HSE06 hybrid DFT predicts that K2PdO2 (Cmc21) has a conventional cell volume (Z = 4) of 332.7 Å³.
DFT-LDA gives YNiAl<sub>2</sub> (P4/mmm) a conventional cell volume of 67.24 Å³ and a number of formula units Z of 1.
DFT (PBE) predicts that Ag<sub>3</sub>Cu<sub>3</sub>Sn<sub>2</sub> (Amm2) has a conventional cell volume of 550.3 Å³ and a number of atoms in the cell of 32.
DFT (PBEsol) gives GeSi<sub>3</sub> (R3m) a conventional cell volume (hexagonal axes, 24 atoms) of 495.5 Å³.
r2SCAN meta-GGA gives ThCuSbSe (P2<sub>1</sub>/c) a conventional cell volume of 376.0 Å³, a number of atoms in the cell of 16 and a volume per atom of 23.50 Å³.
r2SCAN meta-GGA gives ZnScN (P4/nmm) a conventional cell volume of 74.70 Å³ and a number of atoms in the cell of 6.
PET-MAD-S 1.6+D3(BJ) (machine-learned potential) predicts that Ca<sub>2</sub>SSe (P4/mmm) has a conventional cell volume of 96.91 Å³ and a number of formula units Z of 1.
DFT (PBEsol) predicts that GeSnO<sub>4</sub> (Cmmm) has a conventional cell volume of 129.5 Å³, a number of atoms in the cell of 12 and a volume per atom of 10.80 Å³.
HISS predicts that Be<sub>8</sub>HfTa<sub>3</sub> (Fmmm) has a conventional cell volume of 558.5 Å³ and a number of atoms in the cell of 48.
r2SCAN meta-GGA gives V<sub>7</sub>Ru (I4/mmm) a conventional cell volume (16 atoms) of 210.6 Å³.
r2SCAN+rVV10 gives SrCd<sub>2</sub>Cl<sub>6</sub> (P-31m) a conventional cell volume (Z = 1) of 243.2 Å³ and a volume per atom of 27.02 Å³.
r2SCAN+rVV10 predicts that PtSnS (R3) has a conventional cell volume (hexagonal axes, 36 atoms) of 693.7 Å³.
r2SCAN meta-GGA gives ErMn<sub>2</sub>Si<sub>2</sub> (I4/mmm) a conventional cell volume of 156.8 Å³ and a number of formula units Z of 2.
r2SCAN meta-GGA gives Ta<sub>3</sub>W<sub>2</sub>Co (P4/mmm) a conventional cell volume (6 atoms) of 95.77 Å³.
optB86b-vdW predicts that GaAlSeS<sub>2</sub> (P-3m1) has a conventional cell volume (Z = 2) of 212.3 Å³.
r2SCAN meta-GGA gives Sc<sub>2</sub>Ga<sub>5</sub>RhO<sub>12</sub> (P-1) a conventional cell volume (40 atoms) of 450.4 Å³.
r2SCAN+U gives TlCoO2 (I-42d) a conventional cell volume of 251.8 Å³ and a number of atoms in the cell of 16.
DFT (PBEsol) predicts that rock salt scandium monoarsenide has a conventional cell volume (Z = 4) of 159.0 Å³.
r2SCAN meta-GGA predicts that La2MgPd2 (P4/mbm) has a conventional cell volume of 250.5 Å³, a number of formula units Z of 2 and a volume per atom of 25.05 Å³.
HSE06 hybrid DFT gives InTiPt<sub>6</sub> (P4/mmm) a conventional cell volume of 123.9 Å³ and a number of formula units Z of 1.
optB86b-vdW predicts that MgHg<sub>3</sub>Te<sub>4</sub> (P-43m) has a conventional cell volume (8 atoms) of 281.9 Å³.
r2SCAN meta-GGA predicts that Ti<sub>6</sub>AlSiC<sub>4</sub> (P-6m2) has a conventional cell volume of 148.0 Å³ and a number of atoms in the cell of 12.
PET-OMat-S (machine-learned potential) gives Li<sub>2</sub>GeTe<sub>3</sub> (Imm2) a conventional cell volume (12 atoms) of 372.6 Å³ and a volume per atom of 31.05 Å³.
r2SCAN+rVV10 predicts that YbScAs (I4/mmm) has a conventional cell volume (12 atoms) of 270.2 Å³ and a volume per atom of 22.52 Å³.